Crystal  Space group  Theory  Result
HfMoSe4  Cmmm  MACE-MPA-0 (machine-learned potential)  unit-cell volume (12 atoms) 290.7 Å³
wurtzite InP  -  PBE  cell volume V (Z = 2) 105.7 Å³; volume per atom 26.43 Å³
PdAsO₄·H₂O  C2/c  r2SCAN  unit cell volume 388.4 Å³; number of atoms in the cell 36; volume per atom 10.79 Å³
In-Pd-Ni compound In₂PdNi  P4/mmm  r2SCAN  cell volume 65.50 Å³; number of formula units Z 1